{"compound": "Na2CuTe2", "space_group": "Cmce", "method": "r²SCAN+rVV10", "unit-cell volume [Å³]": 998.8, "number of formula units Z": 8}
{"compound": "AuICl2", "space_group": "P3121", "method": "r²SCAN+D4", "volume of the conventional unit cell (12 atoms) [Å³]": 411.7}
{"compound": "WAlS4", "space_group": "Cmmm", "method": "PET-MAD-S 1.6 (machine-learned potential)", "volume of the unit cell [Å³]": 226.0, "number of formula units Z": 2}
{"compound": "Rb2TlGaTe4", "space_group": "I-42m", "method": "r2SCAN", "unit-cell volume [Å³]": 585.8, "number of formula units Z": 2}